Simulation summary

Crystal; Symmetry; Case; Method; Result
Cs2MoS4; No. 62; -; r2SCAN and r2SCAN+rVV10; "electronic permittivity 4.01; ionic permittivity 2.53; refractive index 2.00; birefringence 0.047; reflectance below the gap 0.111; electronic polarisability 27.4 Å³ per formula unit"
SnNb2O6(100) with a SrCu2O2(100) overlayer; -; -; r2SCAN+rVV10 with HSE06 band edges; "valence offset (film less substrate) 0.73 eV; conduction offset (film less substrate) 1.34 eV"
Rb5AuO2Se; No. 123; -; GW (G0W0@HSE06); calculated band gap 2.8 eV
BaMg4Pd; No. 51; -; r2SCAN meta-GGA; "field gradient Vzz (Ba) -3.75 ×10²¹ V/m²; field gradient's asymmetry (Ba) 0.31; quadrupole coupling size (Ba) 21.4 MHz; highest NQR line (Ba) 10.9 MHz; field gradient Vzz (Pd) 4.16 ×10²¹ V/m²; field gradient's asymmetry (Pd) 0.91"
Ti2MnPd9; No. 123; -; r2SCAN meta-GGA; "shear modulus 74.4 GPa; Young's modulus 196 GPa; Poisson ratio 0.32; density 10.4 g/cm³; hydrostatic bulk modulus 181 GPa; universal anisotropy index 1.1"
AlGeTe3; No. 162; -; AK13; mean electron mass 0.37 m_e
UCoGa; No. 189; +2.4% biaxial strain in the (0001) plane; optB88-vdW+SOC; "density of states within about 0.2 eV of the Fermi level 1.514 states/eV per atom; largest spin moment on one atom 1.108 μB; largest orbital moment on one atom, in size 1.155 μB"
Ba2YAuO6; No. 225; -; r2SCAN shifted to the HSE06 gap; "onset of direct absorption at 10 per μm 3.86 eV; direct absorption at 589 nm 0.00 per μm; efficiency of an ideal solar cell 0.5 μm thick by direct absorption 1.2 %"
ReO3/ZnO(000-1) interface; -; -; r2SCAN meta-GGA; interface energy 0.86 J/m²
CaAgSb; Pnma; at 300 K; r2SCAN meta-GGA; "median free path (heat carriers) 8.4 nm; median speed (heat carriers) 1.7 km/s; median lifetime (heat carriers) 4.8 ps"
NaCl-type LaO; -; -; PBEsol with the coupling to phonons; Sommerfeld coefficient γ 3.86 mJ/(mol K²)
CeSi2; No. 141; -; r2SCAN meta-GGA; "nearest neighbours (Si–Si) 2.36 Å; nearest neighbours (Ce–Si) 3.13 Å"
OsTe2; No. 205; -; DFT (PBEsol); energy of formation -0.1 eV/atom
TlBa3US6; No. 167; -; r2SCAN+rVV10; net moment 0.0 μB/atom
Ge0.875Si0.125/GaAs heterojunction on GaAs(110); -; -; HSE06 + spin-orbit coupling; "hole barrier from the first layer into the second 0.502 eV; calculated first layer's gap 0.764 eV; calculated second layer's gap 1.304 eV"
Ti2Ru2NiCuAl2; P-4m2; -; HSE06 hybrid DFT; calculated band gap 0.0 eV